First-principles data

With a learned potential, quasi-harmonic to first order, at constant pressure, without any electrons' part, on a structure that the potential relaxed and DFT didn't, we obtain for trirutile Al₂TeO₆ a molar heat capacity C_p at room temperature using a machine-learning force field of 145.8 J/(mol K).

Calculations on Al₆WO₁₂ [R3̄, no. 148] with a learned potential, quasi-harmonic to first order, at constant pressure, without any electrons' part, on a structure that the potential relaxed and DFT didn't yield a molar heat capacity C_p at room temperature using a machine-learning force field of 310 J/(mol K).